Calculated properties

| crystal | symmetry | theory | DOS effective mass of electrons m_de [m_0] | effective electron mass m_n* in the direction of lowest mass [m_0] | heaviest principal electron mass [m_0] | CB to CB+1 separation ΔE at the CBM k-point [eV] | hole density-of-states effective mass [m_0] | smallest principal effective mass of holes [m_0] |
|---|---|---|---|---|---|---|---|---|
| AgSbSe2 | Fd-3m | r²SCAN | 0.74 | 0.19 | 0.19 | 0.31 | 2.45 | 0.36 |